Calculated properties

We ran r2SCAN shifted to the HSE06 gap on IrLiCsF₆ (P312, No. 149) and found that its refractive index at 589 nm (across c) is 1.58 and its refractive index at 589 nm (along c) is 1.54.